First-principles data

Task: estimate the GGA-PBEsol result for CaSeTe3Zn3 (R3m) (biaxially strained by -0.8% in the (0001) plane).
Answer: lowest zone-center optical phonon frequency (negative if imaginary) 16.63 cm^-1, one-third of the trace of the high-frequency dielectric tensor 7.499 and n_avg (long-wavelength limit, mean over directions) 2.738

Q: What does EAM (force field) give for Ag2MgPd3 (P-3m1)?
A: The lowest zone-center optical phonon frequency (negative if imaginary) is 56.08 cm^-1.

Q: What does GGA-PBEsol give for Au2RhSc (P4/mmm)?
A: The lowest zone-center optical phonon frequency (negative if imaginary) is 98.92 cm^-1.

Q: What does BEEF-vdW give for NbGe2 (I4/mmm)?
A: The lowest zone-center optical phonon frequency (negative if imaginary) is 155.3 cm^-1.

Q: What does SevenNet-l3i5 (machine-learned potential) give for Nb2Ru (P4/mmm)?
A: The lowest zone-center optical phonon frequency (negative if imaginary) is 24.54 cm^-1.

Task: estimate the GGA-PBEsol result for Cu2O (Pn-3m) (at 2 GPa).
Answer: lowest zone-center optical phonon frequency (negative if imaginary) 66.24 cm^-1

Task: estimate the GGA-PBEsol result for NbWC (P3m1).
Answer: lowest zone-center optical phonon frequency (negative if imaginary) 174.3 cm^-1, basal-plane resistivity due to electron-phonon scattering at 300 K 11.85 μΩ·cm, ρ_ph(300 K) along c 9.257 μΩ·cm, e-ph coupling constant 0.325 and average distance an electron travels between collisions at 300 K 10.31 nm

Q: What does SevenNet-l3i5 (machine-learned potential) give for AsAuCa (P63mc)?
A: The lowest zone-center optical phonon frequency (negative if imaginary) is 38.90 cm^-1.

Task: estimate the r²SCAN result for ordered AlAs0.25Sb0.75 (I-42m).
Answer: lowest zone-center optical phonon frequency (negative if imaginary) 78.11 cm^-1

Q: What does GGA-PBEsol give for In3Sc3Se8Ti (R-3m)?
A: The lowest zone-center optical phonon frequency (negative if imaginary) is 35.20 cm^-1.

Q: What does HSE give for ordered CdSe0.2Te0.8 (R3m) (biaxially strained by -3% in the (0001) plane)?
A: The lowest zone-center optical phonon frequency (negative if imaginary) is 21.32 cm^-1.

Q: What does HSE give for AgPt2Zn (Pmmm)?
A: The lowest zone-center optical phonon frequency (negative if imaginary) is 75.38 cm^-1.

Q: What does GGA-PBEsol give for Br5Cs2HfI (I4mm) (uniaxial strain ∥ [110]: +2%, transverse dimensions constant)?
A: The lowest zone-center optical phonon frequency (negative if imaginary) is 17.34 cm^-1, the one-third of the trace of the high-frequency dielectric tensor is 3.581 and the n_avg (long-wavelength limit, mean over directions) is 1.892.

Task: estimate the GGA-PBEsol result for ordered BeS0.5Se0.5 (P-4m2) (P = 2 GPa).
Answer: lowest zone-center optical phonon frequency (negative if imaginary) 178.3 cm^-1, lattice thermal conductivity at 300 K, averaged over x, y and z 100.4 W/m·K, 300 K lattice thermal conductivity (LTC) transverse to the c axis 113.4 W/m·K, lattice thermal conductivity parallel to c (300 K) 74.47 W/m·K and direction-averaged lattice contribution to the thermal conductivity at 300 K with every element isotopically pure 141.2 W/m·K

Task: estimate the GGA-PBEsol result for Al4As3In2P3 (P3m1) (biaxially strained by -1% in the (0001) plane).
Answer: lowest zone-center optical phonon frequency (negative if imaginary) 33.82 cm^-1

Task: estimate the r²SCAN result for As2Ga3N (P3m1).
Answer: lowest zone-center optical phonon frequency (negative if imaginary) 58.04 cm^-1

Task: estimate the r²SCAN result for CsGe2KPd (P-6m2) (biaxially strained by +2% in the (10-10) plane).
Answer: lowest zone-center optical phonon frequency (negative if imaginary) 22.58 cm^-1

Task: estimate the GGA-PBEsol result for ordered Ba0.75Ca0.25S (P4/mmm).
Answer: lowest zone-center optical phonon frequency (negative if imaginary) 43.98 cm^-1, one-third of the trace of the high-frequency dielectric tensor 5.055, n_avg (long-wavelength limit, mean over directions) 2.248 and optical birefringence (extraordinary minus ordinary) 0.004

Task: estimate the r²SCAN result for Al3As2In3Sb4 (P3m1) (lattice parameters set to In3Al3P2Sb4 values).
Answer: lowest zone-center optical phonon frequency (negative if imaginary) 25.68 cm^-1

Q: What does PET-OMat-S (machine-learned potential) give for Nb2Ni (I4/mcm)?
A: The lowest zone-center optical phonon frequency (negative if imaginary) is 124.1 cm^-1.

Task: estimate the r2SCAN+D3(BJ) result for H2S3SeY2 (Pm) (-0.75% uniaxial strain parallel to [010]).
Answer: lowest zone-center optical phonon frequency (negative if imaginary) 62.73 cm^-1

Q: What does r²SCAN give for BaSr2ZrAl2O9 (P-3m1) (-1% biaxial strain in the (0001) plane)?
A: The lowest zone-center optical phonon frequency (negative if imaginary) is 108.7 cm^-1.

Task: estimate the r²SCAN result for F2NaS2 (C2/m).
Answer: lowest zone-center optical phonon frequency (negative if imaginary) -92.66 cm^-1

Task: estimate the PET-MAD-S 1.6 (machine-learned potential) result for AlGaNP (P1) (+0.75% uniaxial strain parallel to [100]).
Answer: lowest zone-center optical phonon frequency (negative if imaginary) 117.9 cm^-1